DFT results

crystal & symmetry & theory & result \\
\hline
ordered CdS$_{0.5}$Te$_{0.5}$ & R3m, no. 160 & DFT-PBEsol & lowest optical phonon at the zone centre (negative if imaginary) 34.92 cm⁻¹; mean linear thermal expansion coefficient at 300 K 5.491 10⁻⁶/K; mean Grüneisen parameter at 300 K 0.591; heat capacity at constant pressure at 300 K 47.86 J/(mol K); entropy at 298.15 K 84.10 J/(mol K) \\
Rb$_4$(N$_3$)$_3$I & Im$\bar{3}$, no. 204 & PBEsol, harmonic, at constant volume & harmonic heat capacity at 298 K by PBEsol 270 J/(mol K) \\